Computed values

Ca2NiAs2 (Cmc21) / r2SCAN / ρλ along the worst axis 813 ×10⁻¹⁶ Ω m²
Ag5SF2 (Cm) / r2SCAN / density of states at the Fermi level 0.14 per eV per atom